Simulation summary

Ni3Pd2PtMnFe (Pm); MACE-MPA-0 (machine-learned potential); cell volume V 107.1 Å³; number of atoms in the cell 8
AlCuNiHf (P-3m1); PET-OMat-S (machine-learned potential); volume of the conventional unit cell 118.4 Å³; number of formula units Z 2; volume per atom 14.80 Å³
AgCu5O2 (Cm); GGA-PBEsol; volume of the conventional unit cell (16 atoms) 185.9 Å³
Co2Fe5 (C2/m); PET-OMat-S (machine-learned potential); volume of the conventional unit cell (Z = 2) 160.3 Å³
TaAlSn2O6 (R-3); GGA-PBEsol; conventional cell volume (hexagonal axes) 354.3 Å³; number of atoms in the cell 30; volume per atom 11.81 Å³
BiHfMg (P4/nmm); GGA-PBEsol; unit cell volume (6 atoms) 140.6 Å³
pyrite-type RuS2 (Pa-3); SCAN; unit-cell volume 178.0 Å³; number of atoms in the cell 12
HfVTi2N4 (Cmmm); PET-OMAD-S (machine-learned potential); volume of the unit cell 153.8 Å³; number of atoms in the cell 16
SnCdNa2Te4 (I-4); r2SCAN+rVV10; unit cell volume 592.8 Å³; number of atoms in the cell 16
Cd18Zr36N19 (P3m1); r²SCAN; unit cell volume (73 atoms) 1268 Å³; volume per atom 17.37 Å³
Sr2LaIr8Ge6Si2Bi (P4/mmm); r²SCAN; unit-cell volume 368.6 Å³; number of atoms in the cell 20
Li6Rb5B11O22 (C2); r²SCAN; unit cell volume (88 atoms) 1089 Å³; volume per atom 12.37 Å³
GeW2O6 (P42/mnm); r²SCAN; cell volume 189.4 Å³; number of formula units Z 2
Zr2HfGeO8 (P-4m2); MACE-MPA-0 (machine-learned potential); volume of the unit cell 136.3 Å³; number of formula units Z 1
GaInNb4 (C2/m); MS-B86bl; unit-cell volume 216.8 Å³; number of formula units Z 2
iron monosilicide (P21/c); r²SCAN; cell volume 87.60 Å³; number of atoms in the cell 8
Al5RuTa2 (P4/mmm); GGA-PBEsol; cell volume V (Z = 1) 123.3 Å³
MnFe2Ni (P4/mmm); CHGNet 0.3.0 (machine-learned potential); unit cell volume 42.37 Å³; number of atoms in the cell 4
gallium (I-43d); r²SCAN; volume of the unit cell (12 atoms) 213.7 Å³
RuCoP (P4/nmm); r²SCAN; unit-cell volume 70.98 Å³; number of atoms in the cell 6; volume per atom 11.83 Å³
trinickel boride (Pnma); GGA-PBEsol; conventional cell volume 145.4 Å³; number of formula units Z 4; volume per atom 9.090 Å³
AuPt5 (P-62m); EAM (force field); volume of the conventional unit cell (6 atoms) 92.87 Å³
Cu3AgNi2 (P4/mmm); SevenNet-0 (machine-learned potential); unit cell volume (Z = 1) 75.02 Å³
PaSiSe (I4/mmm); r²SCAN; volume of the unit cell 256.7 Å³; number of formula units Z 4